DFT results

rVV10 gives FeGa₂S₄ (iron thiogallate) (#12) a density of 3.969 g/cm³, a mean distance to the nearest neighbour of 2.303 Å, a lattice constant a of 6.277 Å, a lattice constant b of 3.624 Å, a lattice constant c of 11.90 Å and a β of the conventional cell of 90.01 °.
HSE predicts that Fr2MoI6 (Fm-3m) has a sizes of the largest moments within atomic spheres (Mo) of 1.73 μB.
r2SCAN with hybrid band edges predicts that amorphous Al0.6Si0.4N1.13 on 4H-SiC (remark: a learned potential made the glass; this method failed a lab check: barrier for electrons) has an electron barrier of 0.907 eV.
r²SCAN gives Al₁₂Fe₇ (#2) a shear modulus of 73 GPa.
the study of adsorption in HSE06+D4 (starting from r2SCAN+rVV10's structures) predicts that the SnCdCu₂Te₃S (010) surface (#8) (remark: at this coverage) has an adsorption energy of CH3 by HSE06+D4 of 1.80 eV.
r2SCAN+rVV10 predicts that AcPm₂Cs₃Te₆ (#12) has an electron effective mass of 0.49 m_e.
r2SCAN+U predicts that a configurationally random alloy of Ni₀.₇₅Mg₀.₂₅MoO₄ (#13) has a mean nearest neighbour distances (Ni–O) of 2.06 Å and a mean nearest neighbour distances (Mg–O) of 2.08 Å.
r2SCAN+U shifted to the HSE06 gap predicts that MoMnSr₂O₆ (#1) has a refractive index at long wavelengths of 2.50, an electronic permittivity of 6.25, a refractive index at 589 nm of 2.08, a birefringence at long wavelengths of 0.137, a birefringence at 589 nm of 0.630 and an onset of direct absorption at 1 per μm of 1.50 eV.